Hf2S (10-12) [P6_3/mmc]/MgWO4 (11-1) [P2/c] junction by r2SCAN+rVV10 -> shortest distance across 1.99 Å, interface dipole -0.38 eV